First-principles data

## lanthanum zinc platinum oxide La2ZnPtO6 in R-3
r²SCAN results
unit cell volume (hexagonal axes, 30 atoms): 375.6 Å³

## sodium tungsten selenide Na2WSe4 in Fd-3m
PBE results
unit cell volume (Z = 8): 1619 Å³
volume per atom: 28.90 Å³

## Te2S in Pmc2_1
r²SCAN+rVV10 results
cell volume V (6 atoms): 179.7 Å³
volume per atom: 29.95 Å³

## Hf-Fe compound Hf3Fe in Pnma
PBEsol results
cell volume (Z = 4): 298.6 Å³

## Ta-Nb-W compound Ta6Nb5W in Immm
r²SCAN results
cell volume: 427.7 Å³
number of atoms in the cell: 24

## cubic cesium sodium iron chloride
r²SCAN+U+rVV10 results
unit cell volume: 1080 Å³
number of atoms in the cell: 40

## Ta-Nb-V-W compound TaNbVW9 in Imm2
r²SCAN results
unit cell volume: 383.0 Å³
number of atoms in the cell: 24

## PtGaGe in F-43m
AM05 results
unit-cell volume: 210.5 Å³
number of formula units Z: 4

## beryllium magnesium oxide Be3MgO4 in I-42m
MACE-MPA-0 (machine-learned potential) results
volume of the unit cell (16 atoms): 131.1 Å³
volume per atom: 8.192 Å³

## Cd2InVO6 in C2/m
MACE-MPA-0 (machine-learned potential) results
unit cell volume (20 atoms): 243.2 Å³

## radium indium oxide Ra4In6O13 in Iba2
HSE06 results
unit cell volume: 1503 Å³
number of formula units Z: 4

## Li-Pt compound LiPt in P2_13
r²SCAN results
volume of the unit cell: 106.0 Å³
number of formula units Z: 4
volume per atom: 13.24 Å³